Computed values

[r²SCAN] Ca3B2N4 in C2/m, No. 12: ρ = 2.50 g/cm³, energy above the convex hull of competing phases = 92 meV atom⁻¹, atomisation energy per atom = 5.47 eV atom⁻¹; vs observed: Ca3B2N4 (β, cubic, Im-3m): density 2.511 g/cm³ (calculated from X-ray cell)